Calculated properties

Formula & Symmetry & Case & Theory & Result & experimental value \\
\hline
tetragonal intermetallic TaRuNiAl & P4mm, no. 99 & - & SCAN & resistivity times mean free path, ρλ (in the basal plane) 8.544 10⁻¹⁶ Ω m²; resistivity times mean free path, ρλ (along c) 10.49 10⁻¹⁶ Ω m² & - \\
hexagonal magnesium diboride & - & - & PBEsol & resistivity times mean free path, ρλ (in the basal plane) 8.292 10⁻¹⁶ Ω m²; resistivity times mean free path, ρλ (along c) 10.59 10⁻¹⁶ Ω m² & - \\
gamma-vanadium dihydride & Fm3̄m, no. 225 & -1.5% (001) biaxial strain & WC & resistivity times mean free path, ρλ (in the basal plane) 7.327 10⁻¹⁶ Ω m²; resistivity times mean free path, ρλ (along c) 6.426 10⁻¹⁶ Ω m² & - \\
cubic titanium & Fm3̄m, no. 225 & +1.6% (111) biaxial strain & optB86b-vdW & resistivity times mean free path, ρλ (in the basal plane) 5.314 10⁻¹⁶ Ω m²; resistivity times mean free path, ρλ (along c) 5.801 10⁻¹⁶ Ω m²; energy relative to the unstrained cell 4.658 meV/atom; mean in-plane stress, positive in tension 3.101 GPa & - \\
YSi2 & P6/mmm & - & PBEsol & resistivity times mean free path, ρλ (in the basal plane) 6.798 10⁻¹⁶ Ω m²; resistivity times mean free path, ρλ (along c) 11.12 10⁻¹⁶ Ω m² & - \\
WC-type tungsten mononitride & - & - & PBEsol & resistivity times mean free path, ρλ (in the basal plane) 5.421 10⁻¹⁶ Ω m²; resistivity times mean free path, ρλ (along c) 4.838 10⁻¹⁶ Ω m² & - \\
trigonal tantalum niobium carbide TaNbC & P3m1, no. 156 & - & PBEsol & resistivity times mean free path, ρλ (in the basal plane) 28.37 10⁻¹⁶ Ω m²; resistivity times mean free path, ρλ (along c) 24.49 10⁻¹⁶ Ω m²; Poisson's ratio (Hill average) 0.284; longitudinal speed of sound in a polycrystal 6.066 km/s; transverse speed of sound in a polycrystal 3.334 km/s; elastic Debye temperature 462.2 K & - \\
tetragonal intermetallic Ti₂Cd & I4/mmm, no. 139 & - & r2SCAN & resistivity times mean free path, ρλ (in the basal plane) 16.05 10⁻¹⁶ Ω m²; resistivity times mean free path, ρλ (along c) 30.42 10⁻¹⁶ Ω m² & - \\
HfMoN2 & P-6m2 & - & r2SCAN & resistivity times mean free path, ρλ (in the basal plane) 36.12 10⁻¹⁶ Ω m²; resistivity times mean free path, ρλ (along c) 111.0 10⁻¹⁶ Ω m² & - \\
tetragonal intermetallic TiTaRu₂ & P4/mmm, no. 123 & - & r2SCAN & resistivity times mean free path, ρλ (in the basal plane) 11.32 10⁻¹⁶ Ω m²; resistivity times mean free path, ρλ (along c) 8.702 10⁻¹⁶ Ω m² & - \\
tetragonal intermetallic TaRuRhCu & P4mm, no. 99 & lattice parameters set to TaRuRhAl values & PBEsol & resistivity times mean free path, ρλ (in the basal plane) 11.64 10⁻¹⁶ Ω m²; resistivity times mean free path, ρλ (along c) 26.20 10⁻¹⁶ Ω m² & - \\
D022 TiAl3 & I4/mmm & +1.5% biaxial strain in the (001) plane, other dimensions held & PBEsol & resistivity times mean free path, ρλ (in the basal plane) 14.26 10⁻¹⁶ Ω m²; resistivity times mean free path, ρλ (along c) 14.89 10⁻¹⁶ Ω m²; energy relative to the unstrained cell 6.348 meV/atom; mean in-plane stress, positive in tension 4.067 GPa & - \\
hcp scandium & - & - & r2SCAN & resistivity times mean free path, ρλ (in the basal plane) 15.04 10⁻¹⁶ Ω m²; resistivity times mean free path, ρλ (along c) 5.122 10⁻¹⁶ Ω m² & - \\
hexagonal close-packed osmium & - & +1.6% (0001) biaxial strain & optB86b-vdW & resistivity times mean free path, ρλ (in the basal plane) 6.656 10⁻¹⁶ Ω m²; resistivity times mean free path, ρλ (along c) 4.400 10⁻¹⁶ Ω m²; energy relative to the unstrained cell 18.98 meV/atom; mean in-plane stress, positive in tension 12.60 GPa & - \\
AlB2-type YB2 & P6/mmm & - & r2SCAN & resistivity times mean free path, ρλ (in the basal plane) 11.19 10⁻¹⁶ Ω m²; resistivity times mean free path, ρλ (along c) 15.05 10⁻¹⁶ Ω m² & - \\
Ag & Fm-3m & -0.75% biaxial strain in the (001) plane & LDA & resistivity times mean free path, ρλ (in the basal plane) 8.243 10⁻¹⁶ Ω m²; resistivity times mean free path, ρλ (along c) 8.164 10⁻¹⁶ Ω m²; energy relative to the unstrained cell 0.426 meV/atom; mean in-plane stress, positive in tension -0.782 GPa & - \\
hexagonal lutetium diboride & P6/mmm, no. 191 & lattice parameters set to MgB₂ values & r2SCAN & resistivity times mean free path, ρλ (in the basal plane) 8.610 10⁻¹⁶ Ω m²; resistivity times mean free path, ρλ (along c) 11.45 10⁻¹⁶ Ω m² & - \\
hcp magnesium & - & - & r2SCAN & resistivity times mean free path, ρλ (in the basal plane) 10.79 10⁻¹⁶ Ω m²; resistivity times mean free path, ρλ (along c) 9.973 10⁻¹⁶ Ω m²; Poisson's ratio (Hill average) 0.258; longitudinal speed of sound in a polycrystal 6.271 km/s; transverse speed of sound in a polycrystal 3.583 km/s; elastic Debye temperature 419.4 K & Poisson's ratio 0.29 (hcp, polycrystal), longitudinal speed of sound 5.74 km/s (ultrasonic), transverse speed of sound 3163 m/s, or 3.163 km/s (293 K), Debye temperature 318 K (hexagonal) \\
hexagonal Ta₂NbCN₂ & P6̄m2, no. 187 & - & PBEsol & resistivity times mean free path, ρλ (in the basal plane) 10.49 10⁻¹⁶ Ω m²; resistivity times mean free path, ρλ (along c) 37.36 10⁻¹⁶ Ω m²; Poisson's ratio (Hill average) 0.232; longitudinal speed of sound in a polycrystal 7.027 km/s; transverse speed of sound in a polycrystal 4.150 km/s; elastic Debye temperature 618.7 K & - \\
NiAs-type IrSn & P6₃/mmc, no. 194 & -0.8% (0001) biaxial strain & PBEsol & resistivity times mean free path, ρλ (in the basal plane) 9.663 10⁻¹⁶ Ω m²; resistivity times mean free path, ρλ (along c) 14.39 10⁻¹⁶ Ω m²; energy relative to the unstrained cell 1.924 meV/atom; mean in-plane stress, positive in tension -2.038 GPa & - \\
TaW2 & P-3m1 & - & r2SCAN & resistivity times mean free path, ρλ (in the basal plane) 9.120 10⁻¹⁶ Ω m²; resistivity times mean free path, ρλ (along c) 9.011 10⁻¹⁶ Ω m² & - \\
cubic platinum & Fm3̄m, no. 225 & +3% (001) biaxial strain & LDA & resistivity times mean free path, ρλ (in the basal plane) 3.611 10⁻¹⁶ Ω m²; resistivity times mean free path, ρλ (along c) 3.484 10⁻¹⁶ Ω m² & - \\
hexagonal molybdenum germanide MoGe & P6̄m2, no. 187 & - & r2SCAN & resistivity times mean free path, ρλ (in the basal plane) 24.31 10⁻¹⁶ Ω m²; resistivity times mean free path, ρλ (along c) 13.69 10⁻¹⁶ Ω m² & - \\
WNb2CN2 & P-6m2 & - & PBEsol & resistivity times mean free path, ρλ (in the basal plane) 17.32 10⁻¹⁶ Ω m²; resistivity times mean free path, ρλ (along c) 140.1 10⁻¹⁶ Ω m²; Poisson's ratio (Hill average) 0.246; longitudinal speed of sound in a polycrystal 7.587 km/s; transverse speed of sound in a polycrystal 4.401 km/s; elastic Debye temperature 661.5 K & - \\